r2SCAN meta-GGA run on SrMnSbF(1 1 0) (P4/nmm, no. 129), terminated by half a plane of MnF, with SrSb beneath finished: tensile surface stress averaged over directions = 0.2 N/m
r2SCAN meta-GGA run on Ti6TaIr5 (Immm) finished: width of hyperbolic range = 0.00 eV, mean interband ε2 from 800 to 2500 nm = 46
r2SCAN meta-GGA run on InSnF3 (Cm, no. 8) finished: refractive indices for light polarised (at θ = 20° from z and φ = 0° from x) = 2.007, refractive indices for light polarised (along b) = 2.101, refractive indices for light polarised (at θ = 70° from z and φ = 180° from x) = 2.118
r2SCAN meta-GGA run on SrAuAl (P4/nmm) finished: mean Bader basin volume (Sr) = 21.6 Å³, mean Bader basin volume (Au) = 41.9 Å³, mean Bader basin volume (Al) = 10.6 Å³